DFT results

compound & space group & method & volume of the unit cell (Z = 1) [Å³] \\
\hline
Ca2Pt6Si3 & No. 189 & DFT (r2SCAN) & 193.1 \\